rhombohedral Cu3VSeS3 (space group R3m, rhombohedral) was studied in DFT (r2SCAN) (remark: signs depend on the cell's orientation), where its SHG tensor component d31 equals -5.75 pm/V, its SHG tensor component d22 equals -3.11 pm/V and its SHG tensor component d33 equals -0.49 pm/V.

Within DFT (r2SCAN), Pb4Zr3TiO12 (space group Pm) (remark: signs depend on the cell's orientation) is found to have a SHG tensor component d12 of 6.37 pm/V, a SHG tensor component d33 of -5.30 pm/V, a SHG tensor component d13 of 4.25 pm/V, a SHG tensor component d31 of -1.67 pm/V, a SHG tensor component d32 of 0.98 pm/V and a SHG tensor component d11 of 0.56 pm/V.

monoclinic CaP2N4 (space group Cc, monoclinic) was studied in DFT (r2SCAN) (remark: signs depend on the cell's orientation), where its SHG tensor component d31 equals -4.66 pm/V, its SHG tensor component d12 equals -2.97 pm/V, its SHG tensor component d33 equals 2.59 pm/V, its SHG tensor component d32 equals 1.50 pm/V, its SHG tensor component d11 equals 0.57 pm/V and its SHG tensor component d13 equals -0.28 pm/V.

tetragonal NaI3O8 (space group P-4, tetragonal) was studied in DFT (r2SCAN) (remark: signs depend on the cell's orientation), where its SHG tensor component d14 equals 5.74 pm/V and its SHG tensor component d31 equals 3.59 pm/V.

orthorhombic Al5As2PSe3 (space group Pmm2, orthorhombic) was studied in DFT (r2SCAN) (remark: signs depend on the cell's orientation), where its SHG tensor component d32 equals 17.7 pm/V, its SHG tensor component d31 equals -15.9 pm/V and its SHG tensor component d33 equals -4.63 pm/V.

Within DFT (r2SCAN), cubic CsClO4 (remark: signs depend on the cell's orientation) is found to have a SHG tensor component d14 of -0.33 pm/V.

orthorhombic Cu3VTe2S2 (space group Cmm2, orthorhombic) was studied in DFT (r2SCAN) (remark: signs depend on the cell's orientation), where its SHG tensor component d33 equals -27.5 pm/V, its SHG tensor component d31 equals 25.9 pm/V and its SHG tensor component d32 equals -2.00 pm/V.

Within DFT (r2SCAN), tetragonal MgInGaSe4 (space group I-4, tetragonal) (remark: signs depend on the cell's orientation) is found to have a SHG tensor component d14 of -24.3 pm/V and a SHG tensor component d31 of -0.15 pm/V.

Within DFT (r2SCAN), tetragonal MgGa2Te4 (space group I-4, tetragonal) (remark: signs depend on the cell's orientation) is found to have a SHG tensor component d14 of 70.1 pm/V and a SHG tensor component d31 of -18.0 pm/V.

Within DFT (r2SCAN), rhombohedral AuSiP (space group R3m, rhombohedral) (remark: signs depend on the cell's orientation) is found to have a SHG tensor component d33 of -47.9 pm/V, a SHG tensor component d31 of -1.46 pm/V and a SHG tensor component d22 of 1.00 pm/V.

Within DFT (r2SCAN), monoclinic AgMgGaSe3 (space group Cm, monoclinic) (remark: signs depend on the cell's orientation) is found to have a SHG tensor component d11 of -31.4 pm/V, a SHG tensor component d33 of 24.3 pm/V, a SHG tensor component d13 of 20.8 pm/V, a SHG tensor component d31 of 13.9 pm/V, a SHG tensor component d12 of -9.76 pm/V and a SHG tensor component d32 of 5.49 pm/V.

orthorhombic Sr2CdAs2 (space group Cmc2_1, orthorhombic) was studied in DFT (r2SCAN) (remark: signs depend on the cell's orientation), where its SHG tensor component d33 equals -23.9 pm/V, its SHG tensor component d31 equals 3.66 pm/V and its SHG tensor component d32 equals -3.29 pm/V.

tetragonal YInV2O8 (space group I-4m2, tetragonal) was studied in DFT (r2SCAN) (remark: signs depend on the cell's orientation), where its SHG tensor component d31 equals -0.14 pm/V.

triclinic BaBS3 (space group P1, triclinic) was studied in DFT (r2SCAN) (remark: signs depend on the cell's orientation), where its SHG tensor component d22 equals -8.80 pm/V, its SHG tensor component d16 equals 3.64 pm/V, its SHG tensor component d32 equals -3.61 pm/V, its SHG tensor component d12 equals -3.54 pm/V, its SHG tensor component d31 equals 3.12 pm/V and its SHG tensor component d23 equals 2.78 pm/V.

Within DFT (r2SCAN), MgCdSe2 (space group P-4m2) (remark: signs depend on the cell's orientation) is found to have a SHG tensor component d31 of -12.0 pm/V.

tetragonal Ba2ScO3F (space group I4mm, tetragonal) was studied in DFT (r2SCAN) (remark: signs depend on the cell's orientation), where its SHG tensor component d33 equals 1.65 pm/V and its SHG tensor component d31 equals 0.76 pm/V.

Within DFT (r2SCAN), orthorhombic K3SbS4 (remark: signs depend on the cell's orientation) is found to have a SHG tensor component d31 of 11.8 pm/V, a SHG tensor component d32 of -8.85 pm/V and a SHG tensor component d33 of 1.74 pm/V.

SnB4O7 (space group Pmn21) was studied in DFT (r2SCAN) (remark: signs depend on the cell's orientation), where its SHG tensor component d32 equals -2.00 pm/V, its SHG tensor component d31 equals -1.80 pm/V and its SHG tensor component d33 equals 0.57 pm/V.

hexagonal GeO2 was studied in DFT (r2SCAN) (remark: signs depend on the cell's orientation), where its SHG tensor component d11 equals 1.63 pm/V.

Within DFT (r2SCAN), monoclinic CoSi3P3 (space group P2_1, monoclinic) (remark: signs depend on the cell's orientation) is found to have a SHG tensor component d22 of 52.3 pm/V, a SHG tensor component d14 of 22.4 pm/V, a SHG tensor component d23 of -3.30 pm/V and a SHG tensor component d16 of -2.73 pm/V.

Within DFT (r2SCAN), SrAu2GeSe4 (space group I222) (remark: signs depend on the cell's orientation) is found to have a SHG tensor component d14 of -28.7 pm/V.

tetragonal Ag3AsS4 (space group I-42m, tetragonal) was studied in DFT (r2SCAN) (remark: signs depend on the cell's orientation), where its SHG tensor component d14 equals -65.3 pm/V.

Within DFT (r2SCAN), defect chalcopyrite ZnAl2Se4 (remark: signs depend on the cell's orientation) is found to have a SHG tensor component d14 of 14.6 pm/V and a SHG tensor component d31 of -1.52 pm/V.

Within DFT (r2SCAN), triclinic Bi2MgTiO6 (space group P1, triclinic) (remark: signs depend on the cell's orientation) is found to have a SHG tensor component d11 of 7.56 pm/V, a SHG tensor component d22 of 7.17 pm/V, a SHG tensor component d32 of -3.38 pm/V, a SHG tensor component d31 of -3.33 pm/V, a SHG tensor component d12 of 3.17 pm/V and a SHG tensor component d33 of -2.36 pm/V.

Within DFT (r2SCAN), SrYSi4N7 (space group P63mc) (remark: signs depend on the cell's orientation) is found to have a SHG tensor component d33 of -6.12 pm/V and a SHG tensor component d31 of 2.46 pm/V.

Within DFT (r2SCAN), orthorhombic CuBSe2 (space group Pna2_1, orthorhombic) (remark: signs depend on the cell's orientation) is found to have a SHG tensor component d33 of -15.7 pm/V, a SHG tensor component d31 of 7.32 pm/V and a SHG tensor component d32 of 2.87 pm/V.